{"formula": "Ca2BN2F", "sg": "#62", "xc": "r²SCAN+SOC", "VB spin splitting [meV]": 0.00, "valence-band spin-splitting constant [eV Å]": 0.00, "energy separation of the spin-split conduction bands [meV]": 0.00, "CB spin-splitting coefficient α [eV Å]": 0.00}
{"formula": "C10H8CdClN3S", "sg": "#2", "xc": "r²SCAN+SOC", "VB spin splitting [meV]": 0.00, "valence-band spin-splitting constant [eV Å]": 0.00, "energy separation of the spin-split conduction bands [meV]": 0.00, "CB spin-splitting coefficient α [eV Å]": 0.00}
{"formula": "KTlHgF6", "sg": "#149", "xc": "r²SCAN+SOC", "VB spin splitting [meV]": 68, "energy separation of the spin-split conduction bands [meV]": 0.00}
{"formula": "Y2HfS5", "sg": "#62", "xc": "r²SCAN+SOC", "VB spin splitting [meV]": 0.00, "valence-band spin-splitting constant [eV Å]": 0.00, "energy separation of the spin-split conduction bands [meV]": 0.00, "CB spin-splitting coefficient α [eV Å]": 0.00}
{"formula": "LiNbO3", "sg": "#57", "xc": "r²SCAN+SOC", "VB spin splitting [meV]": 0.00, "valence-band spin-splitting constant [eV Å]": 0.00, "energy separation of the spin-split conduction bands [meV]": 0.00, "CB spin-splitting coefficient α [eV Å]": 0.00}
{"formula": "C19H11NO2", "sg": "#7", "xc": "r²SCAN+SOC", "VB spin splitting [meV]": 0.00, "energy separation of the spin-split conduction bands [meV]": 0.00}
{"formula": "BaRh2Si9", "sg": "#15", "xc": "r²SCAN+SOC", "VB spin splitting [meV]": 0.00, "valence-band spin-splitting constant [eV Å]": 0.00, "energy separation of the spin-split conduction bands [meV]": 0.00, "CB spin-splitting coefficient α [eV Å]": 0.00}
{"formula": "YScGeO5", "sg": "#15", "xc": "r²SCAN+SOC", "VB spin splitting [meV]": 0.00, "valence-band spin-splitting constant [eV Å]": 0.00, "energy separation of the spin-split conduction bands [meV]": 0.00, "CB spin-splitting coefficient α [eV Å]": 0.00}
{"formula": "Na2MgCl4", "sg": "#55", "xc": "r²SCAN+SOC", "VB spin splitting [meV]": 0.00, "valence-band spin-splitting constant [eV Å]": 0.00, "energy separation of the spin-split conduction bands [meV]": 0.00, "CB spin-splitting coefficient α [eV Å]": 0.00}
{"formula": "C6H4O2NBr", "sg": "#2", "xc": "r²SCAN+SOC", "VB spin splitting [meV]": 0.00, "valence-band spin-splitting constant [eV Å]": 0.00, "energy separation of the spin-split conduction bands [meV]": 0.00, "CB spin-splitting coefficient α [eV Å]": 0.00}
{"formula": "Tl3Sr2PaO6", "sg": "#12", "xc": "r²SCAN+SOC", "VB spin splitting [meV]": 0.00, "valence-band spin-splitting constant [eV Å]": 0.00, "energy separation of the spin-split conduction bands [meV]": 0.00, "CB spin-splitting coefficient α [eV Å]": 0.00}
{"formula": "SrNbAsO6", "sg": "P312", "xc": "r²SCAN+SOC", "VB spin splitting [meV]": 11, "energy separation of the spin-split conduction bands [meV]": 0.00}
{"formula": "C12H28O4P2PtS4", "sg": "#2", "xc": "r²SCAN+SOC", "VB spin splitting [meV]": 0.00, "valence-band spin-splitting constant [eV Å]": 0.00, "energy separation of the spin-split conduction bands [meV]": 0.00, "CB spin-splitting coefficient α [eV Å]": 0.00}
{"formula": "Ag3TaSe3S", "sg": "#160", "xc": "r²SCAN+SOC", "VB spin splitting [meV]": 0.00, "valence-band spin-splitting constant [eV Å]": 0.13, "energy separation of the spin-split conduction bands [meV]": 15, "CB spin-splitting coefficient α [eV Å]": 0.24}
{"formula": "Ru4H3BC12O12", "sg": "#8", "xc": "r²SCAN+SOC", "VB spin splitting [meV]": 5, "energy separation of the spin-split conduction bands [meV]": 0.00}
{"formula": "MgSeO3", "sg": "#62", "xc": "r²SCAN+SOC", "VB spin splitting [meV]": 0.00, "valence-band spin-splitting constant [eV Å]": 0.00, "energy separation of the spin-split conduction bands [meV]": 0.00, "CB spin-splitting coefficient α [eV Å]": 0.00}
{"formula": "Na5SbS4Br2", "sg": "#38", "xc": "r²SCAN+SOC", "VB spin splitting [meV]": 0.00, "energy separation of the spin-split conduction bands [meV]": 0.00}
{"formula": "SrYAgTe3", "sg": "#11", "xc": "r²SCAN+SOC", "VB spin splitting [meV]": 0.00, "valence-band spin-splitting constant [eV Å]": 0.00, "energy separation of the spin-split conduction bands [meV]": 0.00, "CB spin-splitting coefficient α [eV Å]": 0.00}
{"formula": "Ag2CdSnTe3S", "sg": "#8", "xc": "r²SCAN+SOC", "VB spin splitting [meV]": 89, "valence-band spin-splitting constant [eV Å]": 2.1, "energy separation of the spin-split conduction bands [meV]": 67, "CB spin-splitting coefficient α [eV Å]": 2.0}
{"formula": "NaAlTeS", "sg": "#9", "xc": "r²SCAN+SOC", "VB spin splitting [meV]": 130, "valence-band spin-splitting constant [eV Å]": 0.53, "energy separation of the spin-split conduction bands [meV]": 0.00, "CB spin-splitting coefficient α [eV Å]": 0.15}
{"formula": "Mg4(CN2)N2", "sg": "#62", "xc": "r²SCAN+SOC", "VB spin splitting [meV]": 0.00, "valence-band spin-splitting constant [eV Å]": 0.00, "energy separation of the spin-split conduction bands [meV]": 0.00, "CB spin-splitting coefficient α [eV Å]": 0.00}
{"formula": "TlBr3", "sg": "#148", "xc": "r²SCAN+SOC", "VB spin splitting [meV]": 0.00, "valence-band spin-splitting constant [eV Å]": 0.00, "energy separation of the spin-split conduction bands [meV]": 0.00, "CB spin-splitting coefficient α [eV Å]": 0.00}
{"formula": "Cu2CdSiTe2S2", "sg": "Fmm2", "xc": "r²SCAN+SOC", "VB spin splitting [meV]": 5, "valence-band spin-splitting constant [eV Å]": 0.15, "energy separation of the spin-split conduction bands [meV]": 16, "CB spin-splitting coefficient α [eV Å]": 0.51}
{"formula": "KNO3-III", "xc": "r²SCAN+SOC", "VB spin splitting [meV]": 0.00, "energy separation of the spin-split conduction bands [meV]": 0.00}
{"formula": "PbLuCuS3", "sg": "#63", "xc": "r²SCAN+SOC", "VB spin splitting [meV]": 0.00, "valence-band spin-splitting constant [eV Å]": 0.00, "energy separation of the spin-split conduction bands [meV]": 0.00, "CB spin-splitting coefficient α [eV Å]": 0.00}
{"formula": "C12H34Cl2N4O2P2Pt", "sg": "#2", "xc": "r²SCAN+SOC", "VB spin splitting [meV]": 0.00, "valence-band spin-splitting constant [eV Å]": 0.00, "energy separation of the spin-split conduction bands [meV]": 0.00, "CB spin-splitting coefficient α [eV Å]": 0.00}
{"formula": "C11H13BrO", "sg": "#4", "xc": "r²SCAN+SOC", "VB spin splitting [meV]": 2, "energy separation of the spin-split conduction bands [meV]": 1}
{"formula": "Na2MgZn2Se4", "sg": "#12", "xc": "r²SCAN+SOC", "VB spin splitting [meV]": 0.00, "valence-band spin-splitting constant [eV Å]": 0.00, "energy separation of the spin-split conduction bands [meV]": 0.00, "CB spin-splitting coefficient α [eV Å]": 0.00}
{"formula": "ZnBeSi2O6", "sg": "#72", "xc": "r²SCAN+SOC", "VB spin splitting [meV]": 0.00, "valence-band spin-splitting constant [eV Å]": 0.00, "energy separation of the spin-split conduction bands [meV]": 0.00, "CB spin-splitting coefficient α [eV Å]": 0.00}
{"formula": "BiRhCl6", "sg": "#5", "xc": "r²SCAN+SOC", "VB spin splitting [meV]": 46, "valence-band spin-splitting constant [eV Å]": 0.26, "energy separation of the spin-split conduction bands [meV]": 0.00}
{"formula": "TlBiCdCl6", "sg": "#163", "xc": "r²SCAN+SOC", "VB spin splitting [meV]": 0.00, "valence-band spin-splitting constant [eV Å]": 0.00, "energy separation of the spin-split conduction bands [meV]": 0.00, "CB spin-splitting coefficient α [eV Å]": 0.00}
{"formula": "TlRhF6", "sg": "#12", "xc": "r²SCAN+SOC", "VB spin splitting [meV]": 0.00, "valence-band spin-splitting constant [eV Å]": 0.00, "energy separation of the spin-split conduction bands [meV]": 0.00, "CB spin-splitting coefficient α [eV Å]": 0.00}